crystal; space group; theory; result
Co2Ni3; Immm, no. 71; GGA-PBEsol; "conventional cell volume (10 atoms) 103.6 Å³; volume per atom 10.36 Å³"
ScSi2TaO8; I-4m2, no. 119; r²SCAN; "conventional cell volume 248.5 Å³; number of atoms in the cell 24"
magnesium metaborate; Cmce, no. 64; r²SCAN; "conventional cell volume 219.5 Å³; number of atoms in the cell 28"
MgCu5Sn; P4/mmm, no. 123; r²SCAN; "conventional cell volume 103.1 Å³; number of atoms in the cell 7"
K2UTiSe4; P2/m, no. 10; r2SCAN+rVV10; conventional cell volume (8 atoms) 215.7 Å³
Fe13Ga9; C2/m, no. 12; r²SCAN; "conventional cell volume 573.3 Å³; number of atoms in the cell 44"
beta-molybdenum disilicide; -; MS0; "conventional cell volume 119.8 Å³; number of formula units Z 3; volume per atom 13.31 Å³"
TiHfCN; P4/mmm, no. 123; PET-OMAD-S (machine-learned potential); "conventional cell volume 43.38 Å³; number of formula units Z 1; volume per atom 10.84 Å³"
Pt3Au2Ga6Al4; R-3m, no. 166; r²SCAN; "conventional cell volume (hexagonal axes, Z = 3) 800.5 Å³; volume per atom 17.79 Å³"
ZrSnO4; I41md, no. 109; r²SCAN; "conventional cell volume (Z = 4) 301.4 Å³; volume per atom 12.56 Å³"
InGa3Al2N6; P3m1, no. 156; GGA-PBE; "conventional cell volume 144.7 Å³; number of formula units Z 1; volume per atom 12.06 Å³"
tin tungstate; Cmcm, no. 63; r2SCAN+U; "conventional cell volume 443.0 Å³; number of atoms in the cell 24"